At the DFT-r2SCAN level, Na3 Nd1 S6 Tb2 (#12) (remark: 4f levels left out) shows a distance to the convex hull of 3 meV/atom and a density ρ of 4.28 g/cm³.

According to r²SCAN+rVV10, Br3 Hg1 In3 (#148) has a distance to the convex hull of 60 meV/atom, an atomisation energy per atom of 2.45 eV/atom, a density ρ of 5.73 g/cm³ and a ΔEf with SOC of -0.564 eV/atom.

At the DFT-r2SCAN level, Cs2TeF7 (C2/c) shows a distance to the convex hull of 42 meV/atom, an atomisation energy per atom of 3.49 eV/atom, a density ρ of 4.56 g/cm³ and a ΔEf with SOC of -2.505 eV/atom.

According to r²SCAN+U, kozyrevskite (Cu4O(AsO4)2) has a distance to the convex hull of 8 meV/atom and a density ρ of 4.96 g/cm³.